Computed values

r²SCAN predicts that Mg6PtAu2 in Immm has a volume of 21 Å3/atom.